r2SCAN gives V12AlAs3 in Pmmm a DOS at the Fermi level of 1.10 per eV per atom.